PBEsol predicts that V2NbGa2 in P4/mbm, tetragonal has a cell volume V (10 atoms) of 146.2 Å³.

r2SCAN+rVV10 gives Y4Bi2AsTe in P2/m a cell volume of 230.6 Å³ and a number of atoms in the cell of 8.

PBE+D3(BJ) gives Ag5CuSn2 in Pm a cell volume of 143.4 Å³ and a number of atoms in the cell of 8.

MACE-MPA-0 (machine-learned potential) predicts that SbAs3N4O4 in P1 has a cell volume V of 208.5 Å³ and a number of atoms in the cell of 12.

optB86b-vdW predicts that β-brass (CuZn) in Pm-3m, cubic has a volume of the conventional unit cell of 25.34 Å³, a number of atoms in the cell of 2 and a volume per atom of 12.67 Å³.

r²SCAN predicts that MgZnO2 in Pm, monoclinic has a unit cell volume of 141.8 Å³ and a number of formula units Z of 3.

r²SCAN gives LiNiAl4As2 in R-3m, rhombohedral a volume of the unit cell (hexagonal axes, Z = 3) of 423.1 Å³ and a volume per atom of 17.63 Å³.

PET-OMAD-S+D3(BJ) (machine-learned potential) gives sulfur (S) in P3221, trigonal a cell volume V (9 atoms) of 187.1 Å³.

r²SCAN predicts that strontium hafnate (SrHfO3) in Pnma, orthorhombic has a unit cell volume (20 atoms) of 273.0 Å³.

LDA predicts that Hg2Cd2Se3Te in Pm, monoclinic has a cell volume V of 234.2 Å³ and a number of atoms in the cell of 8.

r2SCAN+U predicts that Cr(OH)F in P212121, orthorhombic has a unit cell volume of 154.9 Å³ and a number of formula units Z of 4.

vdW-DF predicts that In2Al2SeTe3 in P3m1, trigonal has a volume of the unit cell (8 atoms) of 285.3 Å³.

PBEsol predicts that HfZr3C3N in R3m, rhombohedral has a conventional cell volume (hexagonal axes) of 297.7 Å³ and a number of atoms in the cell of 24.

MEAM (force field) predicts that Co6Pd in C2/m, monoclinic has a cell volume V of 164.2 Å³, a number of formula units Z of 2 and a volume per atom of 11.73 Å³.

TM gives CdHgTiSe4 in I-4, tetragonal a cell volume of 375.1 Å³ and a number of formula units Z of 2.

PBEsol gives LiTaSe3 in R-3c, rhombohedral a cell volume (hexagonal axes, 30 atoms) of 659.3 Å³.

r2SCAN+D3(BJ) gives Ag2HgSnS4 in I-42m, tetragonal a unit cell volume (Z = 2) of 388.7 Å³.

HSE06 predicts that BaSrMn2Sn2Sb2 in Amm2, orthorhombic has a unit cell volume of 481.0 Å³, a number of atoms in the cell of 16 and a volume per atom of 30.06 Å³.

r2SCAN+rVV10 predicts that TaNb2SiC4 in P3m1 has a unit cell volume of 105.1 Å³, a number of atoms in the cell of 8 and a volume per atom of 13.13 Å³.

r2SCAN+rVV10 gives Rh2IrTe3 in P63/mmc, hexagonal a conventional cell volume (12 atoms) of 238.8 Å³.

r2SCAN+rVV10 predicts that Y2HfS5 in Pnma has a unit cell volume (Z = 4) of 640.6 Å³.

PBEsol predicts that GeSiO4 in I-4 has a conventional cell volume of 185.6 Å³ and a number of atoms in the cell of 12.

r²SCAN predicts that rutile vanadium dioxide has a unit cell volume (6 atoms) of 58.58 Å³.

r²SCAN predicts that LaAl in Pm-3m has a unit-cell volume of 55.40 Å³ and a number of atoms in the cell of 2.